When KNaLaNbO5 (P4/nmm) is calculated with DFT-r2SCAN, the unit cell volume is 277.7 Å³ and the number of formula units Z is 2.
When Cd6InSb4I3 (Fm-3m) is calculated with r²SCAN+rVV10, the unit cell volume (Z = 8) is 5264 Å³ and the volume per atom is 47.00 Å³.
When CsRbGeBr3Cl (I4mm) is calculated with DFT-PBEsol, the unit cell volume is 501.2 Å³ and the number of atoms in the cell is 14.
When CaO2 (I4/mmm) is calculated with DFT-HSE06, the unit cell volume is 73.44 Å³ and the number of formula units Z is 2.
We ran r²SCAN+rVV10 on CsAgHgTe2 (Cmme) and found that its unit cell volume (20 atoms) is 720.0 Å³.
When CdPbTa2O7 (Imma) is calculated with MACE-MPA-0+D3(BJ) (machine-learned potential), the unit cell volume is 597.4 Å³ and the number of formula units Z is 4.
When YNi8 (I4/mmm) is calculated with DFT-PBE, the unit cell volume (18 atoms) is 224.8 Å³.
We ran DFT-r2SCAN on Hg6S5Se (P3m1) and found that its unit cell volume is 319.3 Å³, its number of formula units Z is 1 and its volume per atom is 26.61 Å³.
We ran DFT-r2SCAN on Cd2Zn2SSe3 (P3m1) and found that its unit cell volume (8 atoms) is 198.0 Å³ and its volume per atom is 24.75 Å³.
We ran DFT-r2SCAN on calcite calcium carbonate and found that its unit cell volume (hexagonal axes) is 366.9 Å³ and its number of formula units Z is 6.
When CoFe4Ni3 (C2) is calculated with DFT-r2SCAN, the unit cell volume is 181.0 Å³, the number of formula units Z is 2 and the volume per atom is 11.31 Å³.
We ran Stillinger-Weber (force field) on ordered Cd0.5Zn0.5Se (R3m) and found that its unit cell volume (hexagonal axes) is 300.9 Å³, its number of atoms in the cell is 12 and its volume per atom is 25.08 Å³.
We ran rVV10 on ZrTi2Te6 (P-31m) and found that its unit cell volume (Z = 1) is 262.6 Å³.
We ran DFT-PBEsol on NbRh (Cmmm) and found that its unit cell volume (Z = 4) is 123.3 Å³.
We ran N12 on Sc4SbTe4 (C2/m) and found that its unit cell volume is 468.4 Å³ and its number of formula units Z is 2.
We ran MACE-MPA-0 (machine-learned potential) on Ti2PtAl3 (R-3m) and found that its unit cell volume (hexagonal axes, Z = 3) is 279.9 Å³ and its volume per atom is 15.55 Å³.